Computed values

Fe3(PO4)4 (#14)
functional: r²SCAN+U
volume of the unit cell: 566.7 Å³
number of atoms in the cell: 46

TaNi2Te3 (#11)
functional: r²SCAN+rVV10
conventional cell volume: 273.4 Å³
number of atoms in the cell: 12

langasite-type Ba3Ga3TaSi2O14
functional: DFT-r2SCAN
volume of the unit cell (23 atoms): 328.0 Å³
volume per atom: 14.26 Å³

ordered Ga0.5Al0.5Sb (#115)
functional: RPBE
unit-cell volume: 123.4 Å³
number of atoms in the cell: 4

Y2O3 (#167)
functional: DFT-PBE
cell volume V (hexagonal axes, Z = 6): 443.4 Å³
volume per atom: 14.78 Å³

SrAg2Ga2 (#139)
functional: DFT-r2SCAN
volume of the unit cell (Z = 2): 218.8 Å³

Rb6Cl2IBr3 (#5)
functional: DFT-PBEsol
volume of the unit cell (Z = 2): 954.0 Å³

K3NiO2 (#136)
functional: DFT-PBEsol
unit-cell volume: 248.9 Å³
number of atoms in the cell: 12

K2MgH4 (#139)
functional: DFT-r2SCAN
unit-cell volume (Z = 2): 217.6 Å³

In2NSb (P-4m2)
functional: optB88-vdW
unit-cell volume: 101.2 Å³
number of formula units Z: 1

Cs2AgInBr3Cl3 (#42)
functional: PET-OMat-S+D3(BJ) (machine-learned potential)
unit cell volume (40 atoms): 1254 Å³

SnSi3O8 (P3221)
functional: DFT-r2SCAN
volume of the conventional unit cell: 496.4 Å³
number of formula units Z: 3

Cr3IrN (Pm-3m)
functional: DFT-HSE06
unit cell volume: 53.01 Å³
number of atoms in the cell: 5

GdBe2B4O8(BO3) (#33)
functional: DFT-r2SCAN
volume of the conventional unit cell (Z = 4): 749.4 Å³

MgAl2Se4 (#121)
functional: DFT-PBEsol
cell volume V: 346.3 Å³
number of atoms in the cell: 14
volume per atom: 24.73 Å³

Pm31ZnN31S (#8)
functional: HSEsol
unit-cell volume (128 atoms): 2081 Å³